Simulation summary

Task: estimate the PBEsol+DMFT result for Sc$_6$CrIr$_5$ intermetallic (Immm, No. 71) (under 3 GPa).
Answer: long-time d-shell moment in the paramagnet (maximum over sites) 3.686 μ_B and largest instantaneous d-shell magnetic moment 3.869 μ_B

Task: estimate the PBEsol+DMFT result for WVGe$_2$Si$_2$ (P4mm, No. 99).
Answer: long-time d-shell moment in the paramagnet (maximum over sites) 0.188 μ_B, largest instantaneous d-shell magnetic moment 1.842 μ_B and mass enhancement m*/m 1.142